First-principles data

HSE06 predicts that VCr (Pm-3m) (remark: doubtful: it includes the strain energy of another functional's geometry) has a ΔE<sub>mix</sub> vs. Im-3m V and Im-3m Cr of -99.19 meV/atom.